Simulation summary

r2SCAN gives Cr2P [P-62m, #189] a volume-specific absorption cross-section σ_abs/V of a small sphere in H₂O (400–700 nm) of 12 μm²/μm³ and a volume-specific absorption cross-section σ_abs/V of a small sphere in H₂O (700–1350 nm) of 6.0 μm²/μm³. r2SCAN predicts that Sr3Ag4Al2 [C2/m] has a volume-specific absorption cross-section σ_abs/V of a small sphere in H₂O (400–700 nm) of 30 μm²/μm³ and a volume-specific absorption cross-section σ_abs/V of a small sphere in H₂O (700–1350 nm) of 5.5 μm²/μm³. r2SCAN predicts that SnAgPdRh [F-43m, #216] has a volume-specific absorption cross-section σ_abs/V of a small sphere in H₂O (400–700 nm) of 23 μm²/μm³ and a volume-specific absorption cross-section σ_abs/V of a small sphere in H₂O (700–1350 nm) of 7.8 μm²/μm³. r2SCAN gives Sn3Ca4Sr3N2 [Cmmm, #65] a volume-specific absorption cross-section σ_abs/V of a small sphere in H₂O (400–700 nm) of 12 μm²/μm³ and a volume-specific absorption cross-section σ_abs/V of a small sphere in H₂O (700–1350 nm) of 3.3 μm²/μm³.